Computed values

Within r2SCAN+U, monoclinic Cu3VO5 [P2/m] is found to have a magnetic moment per formula unit of 0.00 μB.

Within r²SCAN, orthorhombic ZrNi2Ir [Pmmn] is found to have a magnetic moment of 0.59 μB/formula unit.